Simulation summary

We ran BEEF-vdW on BaAgSn (C2) and found that its unit cell volume (Z = 4) is 377.4 Å³.
When platinum (Fm-3m) is calculated with GFN1-xTB (tight binding), the unit cell volume (4 atoms) is 69.17 Å³.
When VMnGa (I4mm) is calculated with PET-OMat-S (machine-learned potential), the unit cell volume (Z = 2) is 77.28 Å³.
We ran PBEsol on WCrIr6 (P4/mmm) and found that its unit cell volume is 111.8 Å³, its number of atoms in the cell is 8 and its volume per atom is 13.98 Å³.
When Al2TaNbS8 (Immm) is calculated with LDA, the unit cell volume is 453.4 Å³, the number of formula units Z is 2 and the volume per atom is 18.89 Å³.
We ran r2SCAN on MgPd2Sn2 (Pmmn) and found that its unit cell volume is 196.8 Å³ and its number of formula units Z is 2.
We ran r2SCAN on TaW3 (Ama2) and found that its unit cell volume is 266.7 Å³, its number of atoms in the cell is 16 and its volume per atom is 16.67 Å³.
We ran MACE-MPA-0 (machine-learned potential) on Sr2HfIrO6 (C2/m) and found that its unit cell volume (20 atoms) is 265.7 Å³.
We ran PBE+U on K2LiFeF6 (P-3m1) and found that its unit cell volume is 149.8 Å³, its number of atoms in the cell is 10 and its volume per atom is 14.98 Å³.
We ran r²SCAN+rVV10 on Nb5WCo4 (P4/mmm) and found that its unit cell volume is 144.9 Å³ and its number of atoms in the cell is 10.
When Hf2Zn (I4/mmm) is calculated with vdW-DF3-opt1, the unit cell volume (Z = 2) is 114.1 Å³ and the volume per atom is 19.02 Å³.
When InGaAs2 (Pmm2) is calculated with PBEsol, the unit cell volume is 82.25 Å³ and the number of formula units Z is 1.
When hexagonal barium cobaltite is calculated with r2SCAN, the unit cell volume is 130.4 Å³ and the number of formula units Z is 2.
We ran SevenNet-0 (machine-learned potential) on Hf2SnGeO8 (Immm) and found that its unit cell volume is 286.1 Å³ and its number of atoms in the cell is 24.
When Cs2K2TeSe (Imma) is calculated with SOGGA11 (remark: doubtful: it relaxed to a cell whose proportions differ from the given one's by over 8%), the unit cell volume is 1300 Å³ and the number of formula units Z is 4.
We ran r2SCAN on Zn2SiGeSb4 (Pc) and found that its unit cell volume is 448.5 Å³, its number of formula units Z is 2 and its volume per atom is 28.03 Å³.
When ordered Mg0.5Hg0.5O (P3m1) is calculated with PBE, the unit cell volume is 59.96 Å³ and the number of atoms in the cell is 4.
We ran PBEsol+D3(BJ) on GeSiC2 (P-4m2) and found that its unit cell volume is 44.02 Å³, its number of formula units Z is 1 and its volume per atom is 11.00 Å³.
When Hf6AlGaP (P-6) is calculated with r²SCAN+D3(BJ), the unit cell volume is 171.3 Å³ and the number of atoms in the cell is 9.
When Mg2Zn (I4/mmm) is calculated with PET-OMAD-S (machine-learned potential), the unit cell volume is 114.1 Å³ and the number of formula units Z is 2.
We ran MACE-MPA-0 (machine-learned potential) on Na2LiGaAs2 (Cmce) and found that its unit cell volume is 1022 Å³ and its number of formula units Z is 8.
We ran HSE06 on LiHfPtTl (F-43m) and found that its unit cell volume is 274.1 Å³, its number of formula units Z is 4 and its volume per atom is 17.13 Å³.
When Hf2ZrCN2 (P3m1) is calculated with HSE12s, the unit cell volume (6 atoms) is 71.85 Å³.
We ran r2SCAN on MgHfN2 (Pnma) and found that its unit cell volume (16 atoms) is 206.4 Å³ and its volume per atom is 12.90 Å³.